Computed values

CaFe2As2O8 (P1); PBE+U; unit cell volume (13 atoms) 193.3 Å³; volume per atom 14.87 Å³
MgPt2Al2 intermetallic (P-3m1); HSE06 hybrid DFT; unit-cell volume (Z = 1) 83.15 Å³
Zn4Mg4Te3Se5 (P1); DFT (PBEsol); unit cell volume 423.6 Å³; number of formula units Z 1
Sn2CGe (Pmm2); rev-vdW-DF2 (remark: doubtful: it relaxed to a cell whose proportions differ from the given one's by over 8%); unit cell volume 87.70 Å³; number of atoms in the cell 4
iron silicide (Fe5Si) (P4/mmm); r2SCAN+rVV10; volume of the conventional unit cell (Z = 1) 68.53 Å³
PdIn6Sn2 intermetallic (Amm2); r2SCAN meta-GGA; volume of the unit cell 448.4 Å³; number of formula units Z 2
BeCdO2 (Pmc21); HSE06 hybrid DFT; cell volume V (Z = 2) 85.37 Å³
NiCu2Sn intermetallic (P-6m2); r2SCAN meta-GGA; conventional cell volume 62.87 Å³; number of formula units Z 1; volume per atom 15.72 Å³
ReMoS3Se (Pm); PBE+D3(BJ); conventional cell volume (Z = 2) 211.5 Å³
α-PbO2-type germanium dioxide; rigid-ion Morse (force field); unit-cell volume 112.2 Å³; number of atoms in the cell 12
calcium zinc oxide (Ca3Zn5O8) (P3m1); DFT (PBEsol); unit cell volume 218.9 Å³; number of atoms in the cell 16
strontium lanthanum neptunium nitride (Sr2La3NpN6) (C2/m); r2SCAN meta-GGA; cell volume V (Z = 2) 429.4 Å³; volume per atom 17.89 Å³
KBa3 (P63/mmc); RPBE; cell volume V (8 atoms) 486.5 Å³
ordered W0.5Mo0.5GeSi (Cm); PET-OMat-S (machine-learned potential); unit-cell volume 173.9 Å³; number of atoms in the cell 12; volume per atom 14.49 Å³
Mg2Ba2As2O (P63/mmc); PET-OMat-S (machine-learned potential); unit cell volume (Z = 2) 359.3 Å³
tungsten beryllium silicide (W5Be2Si) (I4/mcm); r2SCAN meta-GGA; unit cell volume (32 atoms) 421.1 Å³
BaPtAl intermetallic (P-6m2); DFT (PBE); cell volume V 82.77 Å³; number of formula units Z 1
pyrite-type tin dioxide; DFT (PBE); unit-cell volume (12 atoms) 138.6 Å³
Co5PtNi2 intermetallic (I4/mmm); r2SCAN meta-GGA; conventional cell volume (Z = 2) 182.3 Å³
Ti7Ba31NaPN32 (P1); r2SCANh; cell volume V (72 atoms) 1502 Å³
calcium carbide (CaC2) (P-1); DFT (PBEsol); unit cell volume 46.20 Å³; number of formula units Z 1
titanium tantalum oxide (TiTa2O6) (C2/m); r2SCAN+U; unit cell volume 414.7 Å³; number of atoms in the cell 36
ordered Ge0.5Si0.5C (P-4m2); PET-OMAD-S (machine-learned potential); unit cell volume 44.36 Å³; number of atoms in the cell 4
Cu2Al (Fm-3m); DFT-LDA; unit cell volume (Z = 4) 169.9 Å³; volume per atom 14.16 Å³
BiIn28Ga3O48 (P-1); r2SCAN meta-GGA; volume of the conventional unit cell (80 atoms) 1031 Å³; volume per atom 12.89 Å³
strontium calcium aluminum oxide (SrCaAl4O8) (Pm); rigid-ion Morse (force field); unit-cell volume 149.5 Å³; number of formula units Z 1
SrCu intermetallic (P6/mmm); r2SCAN meta-GGA; cell volume V 130.1 Å³; number of atoms in the cell 4
K3Cr2P3S12 (P21/c); HSEsol (remark: it relaxed far from the starting structure); volume of the conventional unit cell (Z = 4) 2137 Å³
SmMn2Sn2 intermetallic (I4/mmm); HSE06 hybrid DFT; volume of the unit cell 256.5 Å³; number of formula units Z 2
RuNi2Si6 (I4/mmm); r2SCAN+rVV10; unit-cell volume 243.4 Å³; number of formula units Z 2
Au3NiSn3 intermetallic (R-3); PET-OMat-S (machine-learned potential); volume of the conventional unit cell (hexagonal axes) 871.4 Å³; number of formula units Z 6
lutetium monogermanide (LuGe) (Cmcm); HSE06 hybrid DFT; cell volume V 170.1 Å³; number of formula units Z 4